Simulation summary

When YHfZn4 [Pmmm] is calculated with r2SCAN meta-GGA, the elastic tensor component C11 is 121 GPa, the elastic tensor component C12 is 63.4 GPa, the elastic tensor component C13 is 68.0 GPa, the elastic tensor component C22 is 202 GPa, the elastic tensor component C23 is 48.8 GPa and the elastic tensor component C33 is 185 GPa.

We ran r2SCAN meta-GGA on orthorhombic IrSi2Sr [Cmcm] and found that its elastic tensor component C11 is 158 GPa, its elastic tensor component C12 is 65.5 GPa, its elastic tensor component C13 is 67.7 GPa, its elastic tensor component C22 is 207 GPa, its elastic tensor component C23 is 98.8 GPa and its elastic tensor component C33 is 144 GPa.

We ran r2SCAN meta-GGA on tetragonal Cu2Ge4TiZr [P4mm] and found that its elastic tensor component C11 is 216 GPa, its elastic tensor component C12 is 86.5 GPa, its elastic tensor component C13 is 86.5 GPa, its elastic tensor component C33 is 185 GPa, its elastic tensor component C44 is 90.3 GPa and its elastic tensor component C66 is 94.5 GPa.

We ran r2SCAN meta-GGA on Fe4AlSi3 [P4/mmm] and found that its elastic tensor component C11 is 481 GPa, its elastic tensor component C12 is 155 GPa, its elastic tensor component C13 is 148 GPa, its elastic tensor component C33 is 476 GPa, its elastic tensor component C44 is 163 GPa and its elastic tensor component C66 is 169 GPa.

We ran r2SCAN meta-GGA on monoclinic Mg2N4NbTa [P2/m] and found that its elastic tensor component C44 is 131 GPa, its elastic tensor component C55 is 130 GPa, its elastic tensor component C66 is 184 GPa, its elastic tensor component C15 is -4.5 GPa, its elastic tensor component C25 is 4.8 GPa and its elastic tensor component C35 is -0.8 GPa.

We ran r2SCAN+rVV10 on orthorhombic bismuth selenochloride (BiSeCl) [Pnma] and found that its elastic tensor component C44 is 14.4 GPa, its elastic tensor component C55 is 9.8 GPa and its elastic tensor component C66 is 28.4 GPa.

We ran r2SCAN meta-GGA on Ca3CuGa3Sn2 [P-62m] and found that its elastic tensor component C11 is 89.7 GPa, its elastic tensor component C12 is 40.6 GPa, its elastic tensor component C13 is 27.9 GPa, its elastic tensor component C33 is 111 GPa and its elastic tensor component C44 is 45.5 GPa.

When monoclinic BaF7FeNi [Cc] is calculated with r2SCAN+U and HSE06, the elastic tensor component C46 is 2.6 GPa.